compound, symmetry, theory, remark, surface energy [J/m²]
BaSO4(1 3 0) surface, "Cmcm, No. 63", DFT-r2SCAN, perhaps lowered by a distortion, 0.46